DFT results

Tl2PbZrSe4 in C2/c, #15
functional: r2SCAN+rVV10
computed energy band gap: 0.86 eV

Ho7Co6Sn23 in P-3m1, #164
functional: r2SCAN meta-GGA
Ho 5d PDOS at EF (states/eV/Ho atom): 0.25
Co 3d PDOS at EF (states/eV/Co atom): 0.53
Sn 5s PDOS at EF (states/eV/Sn atom): 0.033
Sn 5p PDOS at EF (states/eV/Sn atom): 0.14

tetragonal MgF2(110)/cubic CdS(110) heterostructure
functional: r2SCAN+rVV10 with HSE06 band edges
valence band offset ΔEv (positive if lower in CdS): -4.84 eV
conduction band offset ΔEc (positive if lower in CdS): 2.69 eV

SrSnSiS4 in P2_1/m, #11, CB electrons
functional: r2SCAN + SOC
S (300 K, doping 1e+18 cm⁻³): -586 μV/K
S (300 K, doping 1e+19 cm⁻³): -388 μV/K
S (300 K, doping 1e+20 cm⁻³): -193 μV/K
S (300 K, doping 1e+21 cm⁻³): -31 μV/K

Cs4Pd in P-6m2, #187
functional: r2SCAN+rVV10
formation energy from the elements: 0.10 eV/atom

Cs2PdCl2F4 in I4/mmm
functional: r2SCAN meta-GGA
occupation n_2p per F atom: 5.6
fluorine 2p band centre (filled states only, valence band top at zero): -2.57 eV

La3PdSn3Ge2 in P-62m, #189
functional: r2SCAN meta-GGA
occupation n_4p per Ge atom: 2.7
centre of gravity of the occupied Ge 4p states with respect to the Fermi energy: -2.45 eV

YMgAu4Al2 in R-3m, #166
functional: r2SCAN meta-GGA
zz component of the Al electric-field-gradient tensor in its principal axis system: 1.39 ×10²¹ V/m²
η of the EFG at Al: 0.00
unsigned quadrupole coupling constant (QCC) of Al: 4.93 MHz
highest NQR transition frequency for Al: 1.48 MHz